Calculated properties

[DFT (r2SCAN)] rock-salt yttrium antimonide: resistivity rise at 300 K = 0.36 % per K, resistivity at 77 K = 3.8 μΩ cm, resistivity of 8nm wire along best of three axes at 300 K = 94 μΩ cm, current weighted mean free path at 300 K = 34 nm, Drude lifetime at 300 K = 45 fs, electronic thermal conductivity by Wiedemann Franz at 300 K = 30 W/(m K)
[PBEsol with spin–orbit coupling] A15 Nb₃Bi: resistivity rise at 300 K = 0.37 % per K, resistivity at 77 K = 12 μΩ cm, resistivity of 8nm wire along best of three axes at 300 K = 120 μΩ cm, current weighted mean free path at 300 K = 4.3 nm, Drude lifetime at 300 K = 12 fs, electronic thermal conductivity by Wiedemann Franz at 300 K = 8.3 W/(m K)
[DFT (r2SCAN)] MoCoB in Pnma: resistivity rise at 300 K = 0.43 % per K, resistivity at 77 K = 3.2 μΩ cm, resistivity of 8nm wire along best of three axes at 300 K = 56 μΩ cm, current weighted mean free path at 300 K = 9.5 nm, Drude lifetime at 300 K = 33 fs, electronic thermal conductivity by Wiedemann Franz at 300 K = 18 W/(m K)
[DFT (r2SCAN)] Sc₃PtGa₅ in P6̄2m: resistivity rise at 300 K = 0.37 % per K, resistivity at 77 K = 3.7 μΩ cm, resistivity of 8nm wire along best of three axes at 300 K = 36 μΩ cm, current weighted mean free path at 300 K = 13 nm, Drude lifetime at 300 K = 26 fs, electronic thermal conductivity by Wiedemann Franz at 300 K = 26 W/(m K)
[DFT (r2SCAN)] YMgAlGe2 in P3m1: resistivity rise at 300 K = 0.37 % per K, resistivity at 77 K = 8.6 μΩ cm, resistivity of 8nm wire along best of three axes at 300 K = 120 μΩ cm, current weighted mean free path at 300 K = 17 nm, Drude lifetime at 300 K = 27 fs, electronic thermal conductivity by Wiedemann Franz at 300 K = 12 W/(m K)
[DFT (r2SCAN)] WMo3 in P2/m: resistivity rise at 300 K = 0.38 % per K, resistivity at 77 K = 0.62 μΩ cm, resistivity of 8nm wire along best of three axes at 300 K = 11 μΩ cm, current weighted mean free path at 300 K = 14 nm, Drude lifetime at 300 K = 13 fs, electronic thermal conductivity by Wiedemann Franz at 300 K = 130 W/(m K)
[DFT (r2SCAN)] Sr₄RhZn₃ in Pmm2: resistivity rise at 300 K = 0.34 % per K, resistivity at 77 K = 9.1 μΩ cm, resistivity of 8nm wire along best of three axes at 300 K = 32 μΩ cm, current weighted mean free path at 300 K = 5.8 nm, Drude lifetime at 300 K = 11 fs, electronic thermal conductivity by Wiedemann Franz at 300 K = 17 W/(m K)
[DFT (r2SCAN)] Er₃Cu₄Si₄ in Immm: resistivity rise at 300 K = 0.38 % per K, resistivity at 77 K = 2.8 μΩ cm, resistivity of 8nm wire along best of three axes at 300 K = 30 μΩ cm, current weighted mean free path at 300 K = 16 nm, Drude lifetime at 300 K = 24 fs, electronic thermal conductivity by Wiedemann Franz at 300 K = 37 W/(m K)